Simulation summary

With MACE-MPA-0 (machine-learned potential), we obtain for Ru7Al (space group Fmm2) a cell volume (Z = 4) of 446.7 Å³ and a volume per atom of 13.96 Å³.
With r2SCAN, we obtain for MgNi6Zn6 (space group Immm) a unit cell volume (26 atoms) of 332.3 Å³ and a volume per atom of 12.78 Å³.
Calculations on ilmenite-type ZnTiO3 (space group R-3) with r2SCAN yield a cell volume V (hexagonal axes, 30 atoms) of 309.0 Å³.
Calculations on BaBiS3 (space group Imma) with SevenNet-0 (machine-learned potential) yield a unit cell volume of 583.2 Å³ and a number of formula units Z of 4.
Calculations on Ba2ZrPbO6 (space group Fm-3m) with PET-OMat-S (machine-learned potential) yield a unit cell volume (Z = 4) of 629.9 Å³ and a volume per atom of 15.75 Å³.
Calculations on MgSn3S2Se2 (space group R-3m) with PBEsol yield a unit-cell volume (hexagonal axes, Z = 3) of 566.4 Å³ and a volume per atom of 23.60 Å³.
Calculations on K2Pb2Se3 (space group C2/c) with r²SCAN+rVV10 yield a unit cell volume of 922.6 Å³ and a number of atoms in the cell of 28.
With r2SCAN, we obtain for W2Tc2Al11 (space group P-1) a cell volume V of 229.7 Å³ and a number of atoms in the cell of 15.
With HSE06, we obtain for Ca2AgAu5Ga4 (space group Immm) a unit cell volume (24 atoms) of 472.4 Å³.
Calculations on GaAl2SbAs2 (space group I-4m2) with PBE yield a unit cell volume of 309.3 Å³ and a number of atoms in the cell of 12.
With LDA, we obtain for CaMgAsCl (space group R-3m) (remark: doubtful: it relaxed to a cell whose proportions differ from the given one's by over 8%) a unit cell volume (hexagonal axes) of 542.6 Å³ and a number of atoms in the cell of 24.
Calculations on Sc4SbTe3S (space group Cm) with HSE06 yield a volume of the unit cell of 465.2 Å³ and a number of formula units Z of 2.
With PBEsol, we obtain for Al7P2As5 (space group R3m) a volume of the unit cell (hexagonal axes) of 929.6 Å³ and a number of atoms in the cell of 42.
Calculations on Cd(OH)F (space group Pnma) with r²SCAN+rVV10 yield a conventional cell volume (Z = 4) of 187.7 Å³.
With r²SCAN0, we obtain for CeRh3 (space group Pm-3m) a unit cell volume of 63.80 Å³, a number of atoms in the cell of 4 and a volume per atom of 15.95 Å³.
With vdW-DF-cx, we obtain for CaIn2O2Cl4 (space group C2/m) a unit cell volume (18 atoms) of 395.5 Å³ and a volume per atom of 21.97 Å³.